Simulation summary

compound & space group & method & result \\
\hline
orthorhombic Al$_{3}$Ga$_{4}$La$_{2}$ & Cmce, no. 64 & r2SCAN & unit cell volume 748.1 Å³; number of atoms in the cell 36 \\
triclinic Ag$_{2}$Al$_{2}$STe$_{3}$ & P1, no. 1 & PBEsol & unit cell volume 217.9 Å³; number of formula units Z 1 \\
tetragonal SbSc$_{2}$ & P4/nmm, no. 129 & r2SCAN & unit cell volume 139.4 Å³; number of formula units Z 2 \\
tetragonal LuO$_{8}$ScTa$_{2}$ & I-4, no. 82 & MACE-MPA-0 (machine-learned potential) & unit cell volume (24 atoms) 279.7 Å³ \\